Simulation summary

| crystal | symmetry | system | method | result |
|---|---|---|---|---|
| Ti6In2O(10-10) surface | P-3m1 | 15.2 Å thick film | HSE06 | electron work function 4.14 eV |
| Zr5Ru | P4/mmm | (110) surface, 9.2 Å film | r²SCAN | E_surf 1.62 J/m² |